Computed values

According to r2SCAN meta-GGA, Ca2Al3Si in R-3m has a colour CIELAB (L*) of 81, a colour CIELAB (a*) of 1, a colour CIELAB (b*) of 1 and a colour CIELAB (C*) of 2.
According to r2SCAN meta-GGA, Sr3Pd2Au3 in Cmcm, No. 63 has a colour CIELAB (L*) of 71, a colour CIELAB (a*) of 3, a colour CIELAB (b*) of 2 and a colour CIELAB (C*) of 4.